- Co5 Sb5 V4 (space group I-4, No. 82), (100) plane strained biaxially by +2%: r²SCAN cell parameter along the c axis 5.863 Å, density 7.666 g/cc, mean nearest-neighbour (NN) spacing 2.413 Å, minimum distance from V to its nearest neighbors 2.346 Å, first-shell V bond distance (max.) 2.537 Å, out-of-plane strain normal to (100) -1.550 %
- InSbS2 (space group C2/m), on the lattice of InSbSe2: HSE calculated direct gap E<sub>g</sub>,dir 1.224 eV
- Mn1 Na2 Pu1 S4 (space group P2/m, No. 10): r²SCAN electric field gradient V<sub>zz</sub> at Mn 0.93 ×10²¹ V/m², manganese electric field gradient (EFG) asymmetry parameter 0.11, Mn quadrupolar coupling magnitude 7.41 MHz, highest nuclear quadrupole resonance frequency of manganese 2.22 MHz
- Bi1 Cu1 Pd1 S3 (space group P2<sub>1</sub>2<sub>1</sub>2<sub>1</sub>, No. 19): r²SCAN magnetic moment per atom 0.00 μB per atom